DFT results

| crystal | symmetry | system | functional | result | experiment |
|---|---|---|---|---|---|
| LiNiRuO$_{4}$ (lithium nickel ruthenium oxide) | P2/c, monoclinic | - | r2SCAN+U | mean atomic volume 11 Å3/atom | - |
| Re3S3ICl2 | P-1 | - | DFT (PBE) | theoretical density 5.10 g/cc; atomization energy per atom 4.71 eV atom⁻¹ | - |
| hexagonal hafnium diboride | - | 5 GPa | DFT (PBEsol) | lowest Γ-point phonon frequency excluding acoustic modes (imaginary reported as negative) 462.6 1/cm; ρ$_{ab}$ (phonon-limited, 300 K) 4.099 μΩ cm; phonon-limited resistivity along the c axis at 300 K 5.095 μΩ cm; e-ph coupling constant 0.118; electron MFP at 300 K 52.31 nm | HfB2 (P6/mmm) at ambient pressure: resistivity = 10 μΩ cm |
| ZnO (zinc oxide) | - | 2.5 GPa | DFT (r2SCAN) | calculated minimum direct band gap 1.292 eV | ZnO (P63mc) at ambient pressure: band gap = 3.44 eV (0 K) |
| NaHgF$_{3}$ (sodium mercury fluoride) | R3c, rhombohedral | - | DFT (r2SCAN) | Fröhlich α$_{e}$ 3.11; large electron polaron binding energy 133.5 meV; Fröhlich coupling constant for holes 9.28; ⟨ħω_LO⟩ 41 meV; clamped-ion dielectric constant ε$_{∞}$ for polaron modeling 2.67; static dielectric constant used in the polaron calculation 7.4 | - |
| Lu-Th-Al compound LuThAl$_{6}$ | P$\bar{6}$m2, hexagonal | neutral N in an interstitial position, vs. pure elements, 24 atoms/cell | DFT (PBEsol) | E$_{f}$ -1.0 eV | - |
| cubic yttrium hydride oxide | F$\bar{4}$3m, cubic | - | DFT (PBE) | calculated band gap 3.6 eV | YHO (fcc): optical gap = 3.6 eV (film, direct allowed transitions, approximate value) |
| wurtzite-stannite Cu$_{2}$HgSiS$_{4}$ | - | - | hybrid DFT (HSE06) | calculated minimum vertical gap between the valence and conduction bands 1.68 eV; theoretical density 5.13 g/cc; energy relative to competing phases -32 meV atom⁻¹ | density = 5.2271 g/cm³ (orthorhombic, X-ray density) |
| AgZr$_{2}$S$_{3}$Cl$_{3}$ | P31m, trigonal | - | the Bethe-Salpeter equation (on r2SCAN's bands) | Bethe-Salpeter binding energy E$_{b}$ of the first singlet exciton 0.431 eV; energy of the lowest singlet exciton relative to the lowest triplet 108.6 meV | - |
| VC$_{2}$ (vanadium carbide) | P6/mmm, hexagonal | keeping the VB$_{2}$ lattice | PW91 | net magnetic moment μ 0.0 Bohr magnetons per atom | - |
| Ni$_{9}$O$_{10}$ (nickel oxide) | C2/m, monoclinic | - | r2SCAN+U | highest magnetic moment on any atom 1.66 μ_B; energetic preference for ferromagnetism over the lowest-lying alternative ordering -64.1 meV per magnetic atom | - |
| Rb$_{3}$CrCl$_{5}$ (rubidium chromium chloride) | C2/c, monoclinic | - | r2SCAN+U+rVV10 | calculated band gap 2.3 eV | - |